We ran r2SCAN on Sc4SeS2 (R-3m) and found that its resistivity times mean free path along worst axis is 75.5 ×10⁻¹⁶ Ω m².
When Ti3CP (Cmcm) is calculated with r2SCAN, the resistivity times mean free path along worst axis is 28.7 ×10⁻¹⁶ Ω m².
When Y6P5 (C2/m) is calculated with r2SCAN, the resistivity times mean free path along worst axis is 44.6 ×10⁻¹⁶ Ω m².
When Sc6Sb5As (C2/m) is calculated with r2SCAN, the resistivity times mean free path along worst axis is 51.8 ×10⁻¹⁶ Ω m².
When Mg8Pd2Pt (Immm) is calculated with r2SCAN, the resistivity times mean free path along worst axis is 27.2 ×10⁻¹⁶ Ω m².
We ran r2SCAN on CaAlAs (Pnma) and found that its resistivity times mean free path along worst axis is 285 ×10⁻¹⁶ Ω m².
When Zr6Rh5Zn (Immm) is calculated with r2SCAN, the resistivity times mean free path along worst axis is 23.3 ×10⁻¹⁶ Ω m².
We ran r2SCAN+rVV10 on ZrTeSeS (P2_1/m) and found that its resistivity times mean free path along worst axis is 879 ×10⁻¹⁶ Ω m².
We ran r2SCAN on TiNi5Sb (P4/mmm) and found that its resistivity times mean free path along worst axis is 33.0 ×10⁻¹⁶ Ω m².
When LaMgZn (Pmma) is calculated with r2SCAN, the resistivity times mean free path along worst axis is 23.0 ×10⁻¹⁶ Ω m².
We ran r2SCAN on Mg5Cu6Al (Immm) and found that its resistivity times mean free path along worst axis is 11.5 ×10⁻¹⁶ Ω m².
When Rh3PdGa2 (Pmc2_1) is calculated with r2SCAN, the resistivity times mean free path along worst axis is 27.3 ×10⁻¹⁶ Ω m².
When PtBe12 (I4/mmm) is calculated with r2SCAN, the resistivity times mean free path along worst axis is 25.8 ×10⁻¹⁶ Ω m².
We ran r2SCAN on ZrCo5P2 (Immm) and found that its resistivity times mean free path along worst axis is 46.1 ×10⁻¹⁶ Ω m².
We ran r2SCAN on CoNi2Pt8 (C2/m) and found that its resistivity times mean free path along worst axis is 15.3 ×10⁻¹⁶ Ω m² and its spin polarisation of current is -3 %.
We ran r2SCAN on La3Pd5 (Cmcm) and found that its resistivity times mean free path along worst axis is 26.1 ×10⁻¹⁶ Ω m².
When Sc2CrRh5B2 (P4/mbm) is calculated with r2SCAN, the resistivity times mean free path along worst axis is 45.3 ×10⁻¹⁶ Ω m².
We ran r2SCAN on CaNiAl3 (Pnma) and found that its resistivity times mean free path along worst axis is 31.6 ×10⁻¹⁶ Ω m².
We ran r2SCAN on MgIn3Sn3 (R-3) and found that its resistivity times mean free path along worst axis is 13.2 ×10⁻¹⁶ Ω m².
We ran r2SCAN on CuAu6Al2 (Fmmm) and found that its resistivity times mean free path along worst axis is 10.2 ×10⁻¹⁶ Ω m².
We ran r2SCAN on LaFe2Al5 (Immm) and found that its resistivity times mean free path along worst axis is 39.9 ×10⁻¹⁶ Ω m².
We ran r2SCAN on Hf2NiZn (P4/mmm) and found that its resistivity times mean free path along worst axis is 31.0 ×10⁻¹⁶ Ω m².
We ran r2SCAN on PaZr4S8 (R-3m) and found that its resistivity times mean free path along worst axis is 234 ×10⁻¹⁶ Ω m² and its spin polarisation of current is -50 %.
When HoNi2Ge2 (I4/mmm) is calculated with r2SCAN, the resistivity times mean free path along worst axis is 12.4 ×10⁻¹⁶ Ω m².